With DFT-r2SCAN, we obtain for HfTi4N4 (space group C2/m) a volume of the conventional unit cell (18 atoms) of 198.9 Å³.